r2SCAN predicts that InP in No. 36 has a Γ-point frequency of the computational cell's topmost phonon branch of 332.1 cm⁻¹. r2SCAN predicts that SrIrO3 in C2/c has an unscreened intraband plasma energy of 2.89 eV, a minimum unscreened plasma energy over polarizations of 0.75 eV, an energy of the lowest plasmon mode of 1.94 eV, a transparency window width above the plasmon energy of 1.59 eV, an αs (opaque sample) of 72 % and a VLT (10 nm film) of 95 %.